Simulation summary

formula	space group	theory	result
InPbO$_{2}$	R$\bar{3}$m	LDA	unit-cell volume (hexagonal axes) 192.6 Å³; number of atoms in the cell 12; volume per atom 16.05 Å³
hafnium germanate (HfGeO$_{4}$)	Cmmm	GGA-PBEsol	unit-cell volume 131.1 Å³; number of atoms in the cell 12
ZnSnSeTe	P4/mmm	GGA-PBE	unit-cell volume 104.6 Å³; number of formula units Z 1
ordered In$_{0.5}$Ga$_{0.5}$N	P3m1	GFN1-xTB (tight binding)	unit-cell volume (4 atoms) 59.91 Å³; volume per atom 14.98 Å³
FeTiAs	P$\bar{6}$2m	GGA-PBE	unit-cell volume 125.0 Å³; number of atoms in the cell 9
tetragonal tungsten silicide	I4/mmm	PET-OMat-S (machine-learned potential)	unit-cell volume 82.07 Å³; number of atoms in the cell 6; volume per atom 13.68 Å³
pseudobrookite TiGa$_{2}$O$_{5}$	-	r²SCAN	unit-cell volume 354.9 Å³; number of atoms in the cell 32
Ca3PtO6	R-3	r²SCAN	unit-cell volume (hexagonal axes) 832.2 Å³; number of formula units Z 6
β-NaLiSO4	P31c	r²SCAN	unit-cell volume 491.8 Å³; number of formula units Z 6; volume per atom 11.71 Å³
Ta2CoNi5Al4	I4/mmm	MACE-MPA-0 (machine-learned potential)	unit-cell volume (Z = 2) 304.5 Å³
Pt$_{2}$Hf$_{2}$Se$_{7}$Te	P3m1	rev-vdW-DF2	unit-cell volume (12 atoms) 284.4 Å³
CuGa4As3Se2	I-4m2	HSE06	unit-cell volume 452.8 Å³; number of formula units Z 2
Pt$_{9}$MnHf$_{2}$	P4/mmm	r²SCAN	unit-cell volume (12 atoms) 188.8 Å³
Cd7MgS6Se2	P3m1	SevenNet-0 (machine-learned potential)	unit-cell volume 428.9 Å³; number of formula units Z 1
SnZn$_{2}$S$_{4}$	I$\bar{4}$2m	GGA-PBEsol	unit-cell volume (14 atoms) 305.6 Å³; volume per atom 21.83 Å³
YLaGeN$_{2}$O$_{2}$	P3m1	r²SCAN	unit-cell volume (7 atoms) 118.9 Å³